DFT results

| crystal | space group | functional | remark | result |
|---|---|---|---|---|
| NiKF5 | P2_1 | DFT-r2SCAN | - | energy to give off F2 0.93 eV per molecule; mass that the first step gives off as F2 4.9 % |
| alpha-chromium tetrafluoride | P4_2/mnm | r2SCAN+rVV10 | the crystal is unstable | energy to give off F2 2.18 eV per molecule |